First-principles data

## UPTe in P4/nmm
BEEF-vdW results
remark: doubtful
cell volume V: 147.0 Å³
number of formula units Z: 2

## 1T-TiTe2 in P-3m1
r²SCAN+D4 results
unit cell volume (Z = 1): 83.07 Å³

## PdSnBi in F-43m
r²SCAN+rVV10 results
unit cell volume (Z = 4): 292.1 Å³
volume per atom: 24.34 Å³

## LaZnSbO in P4/nmm
MACE-MPA-0 (machine-learned potential) results
cell volume V (8 atoms): 171.6 Å³
volume per atom: 21.45 Å³